DFT results

## In6AlSb7 (R3)
HISS results
cell volume per atom: 33.5 Å³ per atom

## orthorhombic CuGeO3
HSE06 results
remark: in its own antiferromagnetic order
magnetic moment: 0.00 μB/atom